At the r2SCAN level, a (001) slab of Ti2NbSi6 (C222) (top layer TiSi2, then NbSi2) shows a work function of 3.82 eV.
According to r2SCAN, YPt2Ge (Cmcm) has a states at the Fermi level of 0.32 per eV per atom.
At the r2SCAN level, Ta2Nb4Mo (P-1) shows an electrons per atom (filled shells, Ta 5d) of 3.9, a band centre from the Fermi level (filled shells, Ta 5d) of -1.79 eV, an electrons per atom (filled shells, Nb 4d) of 4.3, a band centre from the Fermi level (filled shells, Nb 4d) of -1.73 eV, an electrons per atom (filled shells, Mo 4d) of 5.3 and a band centre from the Fermi level (filled shells, Mo 4d) of -1.98 eV.
According to r²SCAN+rVV10, KVOBr4 (C2) has a volume of 25.9 Å³ per atom.
At the r²SCAN+DMFT at 600 K with a fixed double counting, paramagnetic level, VCrAl (I4mm) (double counting: fixed, bands: r2scan, kelvin: 600) shows a paramagnet's gap by DMFT of 0.0 eV, a mass enhancement by DMFT of 1.33, an electronic heat capacity coefficient γ by DMFT, per formula unit of 5.8 mJ/(mol K²), a lasting local moment by DMFT of 0.24 μB and an instantaneous local moment by DMFT of 1.96 μB.
According to r2SCAN, AgZn2GaS4 (I-42m) (remark: without LO-TO splitting) has a top optical phonon of 361 cm⁻¹.
According to r2SCAN, Y3O4At (P4/mmm) (at the lattice parameters of La3O4At) has a calculated band gap of 2.28 eV.
According to r²SCAN+rVV10 and r²SCAN, ZnIn2Te2Se2 (P1) has a largest longitudinal e of 0.23 C/m², a largest longitudinal d of 4.8 pC/N, a largest shear d of 8.7 pC/N, a size of hydrostatic d of 0.2 pC/N, a largest longitudinal g of 48.5 mV m/N and a largest thickness coupling k2 of 0.8 %.